Calculated properties

Au1 Cl4 K5 (C2/m) was studied in PET-OMAD-S (machine-learned potential), where its unit-cell volume equals 633.0 Å³ and its number of formula units Z equals 2.
Li3 O5 Ti2 (C2/m) was studied in r2SCAN, where its unit-cell volume (Z = 4) equals 353.2 Å³.
As1 Bi1 Ni4 Sb2 Zr3 (I222) was studied in HSE06, where its unit-cell volume equals 429.8 Å³ and its number of atoms in the cell equals 22.
Eu1 Mg2 Sb2 (P-3m1) was studied in r2SCAN+rVV10, where its unit-cell volume equals 145.4 Å³ and its number of atoms in the cell equals 5.
Within r2SCAN, K2Cu2Si3C (I4mm) is found to have a unit-cell volume of 550.2 Å³, a number of formula units Z of 2 and a volume per atom of 34.39 Å³.
β-Ge3N4 was studied in r2SCAN, where its unit-cell volume (Z = 2) equals 172.6 Å³.
Within PET-OMat-S (machine-learned potential), La2Zn2Al4SiGe (Amm2) is found to have a unit-cell volume (20 atoms) of 397.3 Å³ and a volume per atom of 19.86 Å³.
Within r2SCAN, C2 Fe1 Mg1 (P63/mmc) is found to have a unit-cell volume (8 atoms) of 82.40 Å³.
Bi2 Cs2 K2 Zn1 (R-3m) was studied in PBEsol, where its unit-cell volume (hexagonal axes, Z = 3) equals 996.1 Å³.
S (P42/mnm) was studied in r2SCAN+D3(BJ) (remark: doubtful: the k-mesh, or the interpolation on it, may be too coarse), where its unit-cell volume equals 92.04 Å³, its number of atoms in the cell equals 4 and its volume per atom equals 23.01 Å³.
Cd4 Hg2 S1 Te5 (P3m1) was studied in PBEsol, where its unit-cell volume equals 391.8 Å³ and its number of formula units Z equals 1.
elpasolite Cs2NaLaCl6 (Fm-3m) was studied in r2SCAN+rVV10, where its unit-cell volume (Z = 4) equals 1294 Å³.
Within PBE+D3(BJ), Pt1 S2 Se2 Sn1 (P2/m) is found to have a unit-cell volume (6 atoms) of 129.5 Å³.
K1 Li2 O4 V1 (I-42m) was studied in SOGGA11 (remark: doubtful: it relaxed to a cell whose proportions differ from the given one's by over 8%), where its unit-cell volume (16 atoms) equals 218.9 Å³.
Within r2SCAN, Mn1 P1 Ta1 (P-62m) is found to have a unit-cell volume of 119.7 Å³ and a number of formula units Z of 3.
Within r2SCAN, H4 K4 Pd1 Te1 (P4/mmm) is found to have a unit-cell volume (Z = 1) of 267.4 Å³.
Within rVV10, Ni1 Se2 (P-3m1) is found to have a unit-cell volume of 57.03 Å³, a number of atoms in the cell of 3 and a volume per atom of 19.01 Å³.
As1 S3 Sc1 (R3c) was studied in PBEsol, where its unit-cell volume (hexagonal axes) equals 668.6 Å³ and its number of formula units Z equals 6.
Fe1 Ir1 Mn2 Os2 (Pmma) was studied in r2SCAN, where its unit-cell volume (Z = 2) equals 159.4 Å³ and its volume per atom equals 13.28 Å³.
La1 Nb1 O6 Sr2 (P4/mmm) was studied in PBE, where its unit-cell volume (10 atoms) equals 164.0 Å³ and its volume per atom equals 16.40 Å³.
SrBaZr2O6 (I-42m) was studied in MACE-MPA-0 (machine-learned potential), where its unit-cell volume equals 298.2 Å³ and its number of formula units Z equals 2.
Within r2SCAN+rVV10, Bi2 Cl1 Te1 (R-3m) is found to have a unit-cell volume (hexagonal axes) of 819.6 Å³, a number of atoms in the cell of 24 and a volume per atom of 34.15 Å³.
Au1 In1 Yb1 (P-62m) was studied in r2SCAN, where its unit-cell volume (Z = 3) equals 207.1 Å³.
Within rev-vdW-DF2, Ga1 Se2 Sn1 (P3m1) is found to have a unit-cell volume (Z = 2) of 221.4 Å³ and a volume per atom of 27.68 Å³.